Nb4NiSi (space group P4/mcc), (211) surface, no spin
functional: r2SCAN
workfunction: 4.24 eV

Pb2(BO3)F (space group P63/m)
functional: r2SCAN
highest polar LO phonon frequency: 1343 1/cm

Ca2GeSiN4 (space group I-4), Ge vacancy, in equilibrium with the phases into which the crystal would decompose
functional: r2SCAN with HSE06 band edges
remark: further charges may be stable
ΔH_f (E_F = E_VBM + E_g/2): 5.16 eV

BaCrS2 (space group P4/nmm)
functional: r2SCAN
ΔH_f: -1.66 eV per atom

melt-quenched amorphous Co88P12
functional: r2SCAN
remark: a learned potential made the glass; some cells are partly ordered
mass density (ρ): 8.44 g/cc

Ba4Tl3InBi2As2 (space group Cm)
functional: r2SCAN
longitudinal wave speed c_L in a polycrystal: 2.755 km/s
transverse elastic wave velocity in the polycrystal: 1.543 km/s
Debye temperature from elastic constants: 153.1 K

LiBaZr2F11 (space group I4/m)
functional: r2SCAN
1D u_rms(Li) at 298 K: 0.129 angstrom
1D u_rms(Ba) at 298 K: 0.101 angstrom
1D u_rms(Zr) at 298 K: 0.074 angstrom
1D u_rms(F) at 298 K: 0.109 angstrom

Ti2NbN3 (space group Immm)
functional: r2SCAN
CIELAB lightness: 92
a* coordinate in CIELAB color space: -2
colour coordinate b*: 17
C* value in CIELAB color space: 17

YCoRuGa2 (space group I-4m2)
functional: r2SCAN
width of the hyperbolic frequency range: 0.00 eV
mean imaginary part of the interband dielectric function from 800 to 2500 nm: 37

Rb2K2PuO6 (space group C2/m)
functional: r2SCAN + spin-orbit coupling
r2SCAN band gap with spin-orbit coupling: 0.47 eV

BaMnV2O8 (space group C2/m)
functional: r2SCAN+U
C11: 78.7 GPa
C12: 41.0 GPa
C13: 24.4 GPa
C22: 177 GPa
C23: 57.0 GPa
C33: 114 GPa

Cu3O2(AsO4) (space group Cmc21)
functional: HSE06
calculated band-gap energy: 2.52 eV

Sr8MgPd2 (space group C2/m)
functional: r2SCAN
mean atoms-in-molecules (AIM) charge on Sr: 0.93 e
mean atoms-in-molecules (AIM) charge on Mg: -2.21 e
mean atoms-in-molecules (AIM) charge on Pd: -2.61 e

Bi7Ta3O18 (space group P1), Sn at the Bi position (Sn_Bi), at (0.9, 0.7, 0.41), Wyckoff 1a
functional: r2SCAN with HSE06 band edges
zero-phonon line energy E_ZPL for capture of an electron by the defect with charge 0: 2.31 eV
structural relaxation energy after a defect of charge 0 captures an electron: 0.92 eV
average phonon energy for electron capture in charge state 0: 55 meV
Huang–Rhys factor S (lower bound, electron capture, q = 0): 16.5
classical nonradiative multiphonon (NMP) barrier for electron capture in charge state 0: 0.53 eV
E_em (radiative e⁻ capture, initial charge 0): 1.39 eV

Cu3TaTe2S2 (space group Cmm2)
functional: an optimally tuned hybrid (PBE-based)
optimally tuned short-range exact-exchange fraction: 26.2 %
Wannier function spread (tuning orbital): 3.32 Å²

Y5AsS4 (space group Immm), (103) face
functional: r2SCAN
workfunction: 2.53 eV

Ca2YScSe4 (space group P2/m)
functional: r2SCAN
imaginary part of the interband dielectric function at 3 eV: 0.59
imaginary part of the interband dielectric function at 5 eV: 6.2

Sr3AlO4F (space group I4/mcm)
functional: r2SCAN
specific isochoric heat capacity c_v at T = 298 K: 0.492 kJ/(kg K)

NaGaTe2 (space group I4/mcm)
functional: HSE06 with spin-orbit coupling where it matters, at 300 K
valence-band DOS effective mass m_d* from HSE06: 1.42 m₀

Sr2Ni3 (space group Cmce), (110) surface, 6.7 Å film
functional: PBEsol
workfunction: 2.88 eV

Sr2MgTeO6 (space group C2/m)
functional: HSE06
high-frequency relative permittivity: 3.35
refractive index: 1.83
optical anisotropy Δn: 0.007
reflectance in the transparent region below the gap: 0.086
optical polarizability: 13.0 Å³ per formula unit

FeCoZn, slab model of the (110) surface, thickness ≈ 10 Å, Ni substituted for the outermost Co
functional: HSE06
calculated band-gap energy: 0.00 eV

BaAu9Bi2 (space group R-3m)
functional: r2SCAN
mean atoms-in-molecules (AIM) charge on Ba: 1.41 e
mean atoms-in-molecules (AIM) charge on Au: -0.26 e
mean atoms-in-molecules (AIM) charge on Bi: 0.46 e

MgP6N12H4 (space group Cmce)
functional: r2SCAN
C44: 73.6 GPa
C55: 69.6 GPa
C66: 107 GPa